First-principles data

- VO2 [C2/c]: r²SCAN+U shifted to the HSE06 gap refractive index along the c axis at 589 nm 2.55, refractive index nb at 589 nm 2.61, refractive index n at 589 nm for polarisation normal to (100) 2.75 [experiment: VO2 (P21/c): refractive index 2.51 (at 630 nm), refractive index 2.76 (at 3400 nm)]
- orthorhombic ScZr₂ [Cmcm]: r2SCAN meta-GGA reflectance at 450 nm 60 %, reflectance at 550 nm 58 %, reflectance at 633 nm 59 %, reflectance at 650 nm 58 %
- orthorhombic Ba₂CuO₃ [Immm], -1.5% biaxial strain in the (001) plane: MACE-MPA-0 (machine-learned potential) strain energy Es 3.489 meV atom⁻¹, average in-plane stress (tensile positive) -2.206 GPa
- AlSb: BLYP longitudinal acoustic velocity (vL) 4.56 km s⁻¹, speed of sound (shear) 2.73 km s⁻¹, θD 283 K [experiment: longitudinal speed of sound 4.91 km/s, transverse speed of sound 2.84 km/s, Debye temperature 292 K (referred to 0 K)]
- ScMgSn [P63/mmc]: r2SCAN meta-GGA D(EF) 0.42 per eV per atom
- monoclinic Sr₂AgGe₂ [C2/m]: r2SCAN meta-GGA C46 -5.2 GPa
- orthorhombic CaPbHf₂O₆ [Imm2], +1% biaxial strain in the (100) plane: DFT (PBEsol) strain energy Es 2.666 meV atom⁻¹, average in-plane stress (tensile positive) 3.177 GPa
- trigonal ordered Sr₀.₅Ca₀.₅NdCo₂ [P3m1], (0001) slab, another cut: r2SCAN meta-GGA surface energy σ 0.48 J/m^2